Computed values

LaNi4Cu (space group F-43m, no. 216), Co_Cu center, 1/4 substitution by hybrid DFT (HSE06) (remark: doubtful) → substitution energy -1.92 eV
Ca2RuZn3 (space group R-3m, no. 166), Sr_Ca center, 1/8 substitution by optB86b-vdW (remark: doubtful: it includes the strain energy of another functional's geometry) → substitution energy 0.50 eV
FeCo3Ga2 (space group P4/mmm, no. 123), Zn_Fe center, 1/4 substitution by MACE-MPA-0 (machine-learned potential) → substitution energy 0.11 eV
HfIrCoIn (space group F-43m, no. 216), Fe_Co center, 1/8 substitution by PET-OMat-S (machine-learned potential) → substitution energy 0.36 eV